First-principles data

According to LDA, Ru2Rh4In5Ga in I4mm (remark: doubtful: it includes the strain energy of another functional's geometry) has an enthalpy of mixing ΔH_mix from the P4/mmm end members RuRh2Ga3 and RuRh2In3 of 22.16 meV per atom.